Calculated properties

[r²SCAN+rVV10] Rh(111) covered by W5Si3(101): work of separation W_sep = 5.27 J/m2, shortest distance across the interface = 2.36 angstrom, V_CPD = -0.406 eV
[r²SCAN+rVV10] P42/mnm IrO2(100) on Ia-3 La2O3(110) (remark: this method failed a lab check: work of separation): work of separation W_sep = 1.57 J/m2
[r²SCAN+rVV10] C2/m TaAs2(100) on Pnma YF3(101) (remark: this method failed a lab check: work of separation): work of separation W_sep = 0.607 J/m2
[r²SCAN+rVV10] K2UO4(001) covered by HoS(100) (remark: this method failed a lab check: work of separation): work of separation W_sep = 0.78 J/m2
[r²SCAN+rVV10] Fm-3m Tl2PtCl6(111) on Fm-3m Rb2TeCl6(111): work of separation W_sep = 0.34 J/m2, shortest distance across the interface = 3.47 angstrom, interface dipole Δ = 0.34 eV
[r²SCAN+rVV10] Pnma NaMgF3(001) on Ia-3 Ho2O3(110): work of separation W_sep = 1.04 J/m2, shortest distance across the interface = 2.07 angstrom, interface dipole Δ = 1.18 eV
[r²SCAN+rVV10] Cu2CdSiS4(010) covered by CuAl2(101) (remark: this method failed a lab check: work of separation): work of separation W_sep = 0.91 J/m2
[r²SCAN+rVV10] InGaO3(0001) covered by MgTe2O5(110): work of separation W_sep = 1.58 J/m2, shortest distance across the interface = 1.90 angstrom, interface dipole Δ = 0.04 eV
[r²SCAN+rVV10] hexagonal BN(0001) covered by TmIn3(111) (remark: this method failed a lab check: work of separation): work of separation W_sep = 0.336 J/m2
[r²SCAN+rVV10] KNiF3(110) covered by GdScO3(001): work of separation W_sep = 2.36 J/m2, shortest distance across the interface = 1.97 angstrom, interface dipole Δ = -0.41 eV
[r²SCAN+rVV10] AlGaAs2(100) [zincblende (110)] covered by TaB2(0001), coincidence cell 2 (remark: this method failed a lab check: work of separation): work of separation W_sep = 2.90 J/m2
[r²SCAN+rVV10] bilayer Bi2Se3 (remark: this method failed a lab check: work of separation): ideal work of separation = 0.29 J/m2
[r²SCAN+rVV10] CdTe(111)B covered by ZrNi3(0001), coincidence cell 2 (remark: this method failed a lab check: work of separation): work of separation W_sep = 1.98 J/m2
[r²SCAN+rVV10] P-4m2 CdZnTe2(100) [zincblende (110)] on F-43m SiC(110): work of separation W_sep = 1.16 J/m2, shortest distance across the interface = 2.05 angstrom, interface dipole Δ = -0.373 eV
[r²SCAN+rVV10] Pmn21 Ag3PS4(010) on F-43m BeSe(111)A: work of separation W_sep = 0.671 J/m2, shortest distance across the interface = 2.15 angstrom, interface dipole Δ = 0.370 eV
[r²SCAN+rVV10] InGaP2(112) [zincblende (110)] covered by Bi4Si3O12(110): work of separation W_sep = 0.83 J/m2, shortest distance across the interface = 1.65 angstrom, interface dipole Δ = -0.54 eV